Calculated properties

Calculations on CaIrGaSn in C2/m with r2SCAN yield a bulk modulus of 76 GPa.
With r2SCAN, we obtain for Al3 Ho1 in R$\bar{3}$m, No. 166 an interband ε2 (3 eV) of 19 and an interband ε2 (5 eV) of 7.2.
Calculations on Fe3 Ga1 Si2 in P6/mmm, No. 191 with r2SCAN yield a volume of 13.5 Å³/atom.
With r2SCAN+rVV10, we obtain for Ca1 Ce3 Rb3 Se8 in R$\bar{3}$m, No. 166 an energy of formation of -1.88 eV/atom.
Calculations on ThP2S6 in P42/m with r2SCAN+rVV10 shifted to the HSE06 gap yield a refractive index at 589 nm (across c) of 2.35 and a refractive index at 589 nm (along c) of 2.52.
Calculations on a (001) slab of Al1 C3 Y3 in Pmma, No. 51 (top layer 2 C, then Y) with r2SCAN+rVV10 yield a work function of 4.25 eV.
With r2SCAN, we obtain for C4 Nb3 Sc1 in Cmmm, No. 65 a bulk modulus of 276 GPa.
With r2SCAN+U, we obtain for Cr1 O6 Sb1 Ti1 in P4$_{2}$nm, No. 102 a highest phonon frequency of 798 cm-1, a mean phonon frequency of 413 cm-1, a Debye temperature of the mean phonon frequency of 793 K, a widest phonon gap of 10 cm-1, a zero point energy of 76.8 meV/atom and an isochoric specific heat at 298 K of 0.505 J/(g K).
Calculations on Sr7CaPd2O12 in R32 with r2SCAN yield an elastic constant (C11) of 174 GPa, an elastic constant (C12) of 70.3 GPa, an elastic constant (C13) of 64.0 GPa, an elastic constant (C33) of 227 GPa, an elastic constant (C44) of 63.8 GPa and an elastic constant (C14) of 5.8 GPa.
Calculations on TiNbV in P4/nmm with r2SCAN yield a quadrupole coupling size (Nb) of 1.77 MHz, a highest NQR line (Nb) of 0.295 MHz, a field gradient Vzz (V) of 0.34 ×10²¹ V/m², a field gradient's asymmetry (V) of 0.00, a quadrupole coupling size (V) of 0.429 MHz and a highest NQR line (V) of 0.092 MHz.
Calculations on Cu8 O11 in Fdd2, No. 43 (u: 8.8, double counting: following, bands: pbesol, kelvin: 600) with PBEsol+DMFT at 600 K with U = 8.8 eV yield a magnetic ions' share of the states at the poorer edge of the gap by DMFT, taken as 0 if there is no gap or a wide band sets it of 0.00 %.
With rVV10, we obtain for Ca1 Cl2 in Fm$\bar{3}$m, No. 225 a calculated band gap of 4.61 eV. Measurements on Ca1 Cl2 (Pnnm) find a band gap of 10.5 eV (single crystal, XPS and quantum yield).
With r2SCAN+U, we obtain for Mn1 O6 Sn1 Te1 in P$\bar{3}$1c, No. 163 a Curie Weiss temperature of -24 K.
With r2SCAN, we obtain for the (100) surface of Ho2Al in Pnma (ending in Ho over Ho and Al) a work function of 2.88 eV.
Calculations on an In$_{0.3125}$Ga$_{0.6875}$As$_{0.75}$Sb$_{0.25}$/In$_{0.125}$Al$_{0.5}$Ga$_{0.375}$As$_{0.25}$Sb$_{0.75}$ heterostructure grown on InP(001) with HSE06+SOC yield an electron barrier from the first layer into the second of 0.813 eV, a hole barrier from the first layer into the second of -0.195 eV, a calculated first layer's gap of 0.495 eV and a calculated second layer's gap of 1.11 eV.
Calculations on Cd1 Mg1 Te4 Zn2 in Fmm2, No. 42 with PBEsol yield a calculated band gap of 1.26 eV.
Calculations on Ba2Au3ZnBi4 in P-4m2 with r2SCAN+rVV10 yield a states at the Fermi level per eV per atom of its element (Ba 5d) of 0.14, a states at the Fermi level per eV per atom of its element (Au 5d) of 0.074, a states at the Fermi level per eV per atom of its element (Zn 3d) of 0.005, a states at the Fermi level per eV per atom of its element (Bi 6s) of 0.016 and a states at the Fermi level per eV per atom of its element (Bi 6p) of 0.32.
With r2SCAN, we obtain for In1 N1 Ti3 in Cmcm, No. 63 a colour CIELAB (L*) of 76, a colour CIELAB (a*) of -1, a colour CIELAB (b*) of 4 and a colour CIELAB (C*) of 4.
Calculations on MgMoN2 in P63/mmc (+2% uniaxial strain along [0001], other dimensions held) with HSE06 yield a calculated smallest direct gap of 2.466 eV.
With r2SCAN+D3(BJ), we obtain for As1 Ga1 H1 Rb1 in P6$_{3}$mc, No. 186 (remark: doubtful: it includes the strain energy of another functional's geometry) an energy of formation of -0.48 eV/atom.
With r2SCAN, we obtain for Li2PtPoO6 in Pnn2 an energy above hull of 14 meV/atom, a cohesive energy of 4.02 eV/atom, a density of 7.64 g/cm³ and a formation energy with spin-orbit coupling of -1.154 eV/atom.
With r2SCAN, we obtain for rutile SnO2 in P42/mnm (at 300 K) a lattice thermal conductivity of 45 W/(m K), an isotopically pure lattice thermal conductivity of 48 W/(m K), a lattice thermal conductivity in 100 nm grains of 23 W/(m K), a lattice thermal diffusivity of 18 mm²/s, an isochoric heat capacity of 2.54 MJ/(m³ K) and a heat capacity weighted anharmonic linewidth percent of frequency of 0.68. As measured, SnO2 (P42/mnm) has a thermal conductivity of 0.311 W/(cm K) (ceramic, 315 K, 98 wt% SnO2, bulk density 6.5 g/cm3).
With r2SCAN+U+rVV10, we obtain for I4 Li1 Mn1 Tl1 in I$\bar{4}$, No. 82 a Neel temperature of 2.1 K, a mean field temperature of 3.4 K, a Curie Weiss temperature of -7.6 K, a magnon bandwidth of 0.56 meV, a fastest magnon speed of 0.37 km/s and a slowest magnon speed of 0.17 km/s.
With r2SCAN+rVV10 with HSE06 band edges, we obtain for V$_\text{Mg}$ in Mg1 Te2 Zn1 in P$\bar{4}$m2, No. 115 (remark: further charges may be stable) a unpaired electrons (charge 0) of 0.00, a unpaired electrons (charge -1) of 1 and a unpaired electrons (charge -2) of 0.00.
With r2SCAN, we obtain for B2 AuCd in Pm$\bar{3}$m, No. 221 an absorption of a small sphere in water (400 to 700 nm) of 9.7 μm²/μm³ and an absorption of a small sphere in water (700 to 1350 nm) of 2.5 μm²/μm³.
Calculations on Sr2Ag4SnGe3 in P-4m2 with r2SCAN yield a colour CIELAB (L*) of 74, a colour CIELAB (a*) of 12, a colour CIELAB (b*) of 16 and a colour CIELAB (C*) of 20.
Calculations on K1 Na1 O3 Rh1 in C2/m, No. 12 with r2SCAN yield a nearest neighbours (Rh–O) of 2.02 Å, a nearest neighbours (Na–O) of 2.28 Å and a nearest neighbours (K–O) of 2.52 Å.
With r2SCAN, we obtain for As4 Ca1 Os2 Ru2 Sr1 in C222, No. 21 an energy of formation of -0.56 eV/atom.
With r2SCAN, we obtain for the amorphous Al$_{2}$O$_{3}$/largely disordered IrPb interface (remark: a learned potential made the glass; this method failed its lab check) an effective work function of 4.094 eV.
With a dielectric-dependent hybrid+SOC, we obtain for a KTaO$_{3}$/K$_{0.5}$Na$_{0.5}$Ta$_{0.75}$Nb$_{0.25}$O$_{3}$ heterostructure grown on SrTiO$_{3}$(001) a hole barrier from the first layer into the second of -0.078 eV, a calculated first layer's gap of 3.854 eV and a calculated second layer's gap of 3.713 eV.
With r2SCAN+SOC, we obtain for Be1 Br4 Ga1 Rb1 in P2$_{1}$/m, No. 11 a valence spin splitting of 0.00 meV, a valence spin splitting coefficient α of 0.00 eV Å, a conduction spin splitting of 0.00 meV and a conduction spin splitting coefficient α of 0.00 eV Å.
Calculations on As1 Rh1 Ti1 in F$\bar{4}$3m, No. 216 with r2SCAN+SOC (remark: The undoped crystal's own electrons and holes change the coefficient by 10 μV/K or more up to 10¹⁸ per cm³ at 900 K, and the second set's often at heavier doping and lower temperature too. Those values hang on the gap, and on giving electrons and holes the same relaxation time. r2SCAN usually makes a gap too narrow. HSE06 gives these bands a gap of 1.59 eV) yield a undoped carriers of each sign (600 K) of 1e+16 per cm³ and a undoped carriers of each sign (900 K) of 6.4e+17 per cm³.